Computed values

a dielectric-dependent hybrid+SOC run on β-Al0.5In0.25Ga1.25O3/β-Al1.5Ga0.5O3 on β-Al0.5Ga1.5O3(−201) finished: electron barrier from the first layer into the second = 0.963 eV, calculated first layer's gap = 5.24 eV, calculated second layer's gap = 6.79 eV
DFT-r2SCAN run on Ba6Sr7HgO28 (P-1, No. 2) finished: formation energy = -1.9 eV/atom